First-principles data

BaCu(PO4)Cl in P2_12_12_1; r2SCAN+U; ⟨q_Bader⟩(Ba) 1.68 e; ⟨q_Bader⟩(Cu) 1.26 e; ⟨q_Bader⟩(P) 3.86 e; ⟨q_Bader⟩(O) -1.51 e; ⟨q_Bader⟩(Cl) -0.78 e
CaMg2AsP in P3m1; r2SCAN (remark: without LO-TO splitting); maximum zone-center phonon frequency (no LO-TO splitting) 312 1/cm
Ba2GaSbS5 in Pnma; r2SCAN+rVV10 (remark: without LO-TO splitting); maximum zone-center phonon frequency (no LO-TO splitting) 387 1/cm
C4H5N3O2 in P1; r2SCAN+D3(BJ); computed electronic band gap 2.43 eV